compound	space group	system	theory	r2SCAN-calculated nitrogen adsorption energy ΔE_N [eV]	r2SCAN-calculated oxygen adsorption energy ΔE_O [eV]	r2SCAN adsorption energy of N relative to that of O [eV]
V2Mn7Rh2Ir8	Immm	(001) surface, slab: large	r2SCAN meta-GGA	-1.18	-0.55	-0.64